Formula; Symmetry; Method; Result
InGa4S7; No. 31; r2SCAN+rVV10; "average Bader volume per In atom 28.9 Å³; average Bader volume per Ga atom 12.3 Å³; average Bader volume per S atom 28.9 Å³"
RbSnP2S7; C2; r2SCAN+rVV10; "average Bader volume per Rb atom 29.3 Å³; average Bader volume per Sn atom 18.2 Å³; average Bader volume per P atom 10.2 Å³; average Bader volume per S atom 30.3 Å³"
RbAgTe; No. 194; r2SCAN+rVV10; "average Bader volume per Rb atom 28.2 Å³; average Bader volume per Ag atom 27.9 Å³; average Bader volume per Te atom 44.0 Å³"
NbVO4; No. 14; r2SCAN+U; "average Bader volume per Nb atom 8.8 Å³; average Bader volume per V atom 8.0 Å³; average Bader volume per O atom 12.5 Å³"
Sc2RuPt; No. 225; r²SCAN; "average Bader volume per Sc atom 9.8 Å³; average Bader volume per Ru atom 22.1 Å³; average Bader volume per Pt atom 25.3 Å³"
Y3NiPd; No. 12; r²SCAN; "average Bader volume per Y atom 19.6 Å³; average Bader volume per Ni atom 27.7 Å³; average Bader volume per Pd atom 32.2 Å³"
Ba2SrAl2Sb4; C2/m; r2SCAN+rVV10; "average Bader volume per Ba atom 30.6 Å³; average Bader volume per Sr atom 19.9 Å³; average Bader volume per Al atom 11.8 Å³; average Bader volume per Sb atom 48.9 Å³"
YAsS; P4/nmm; r²SCAN; "average Bader volume per Y atom 14.2 Å³; average Bader volume per As atom 22.6 Å³; average Bader volume per S atom 25.2 Å³"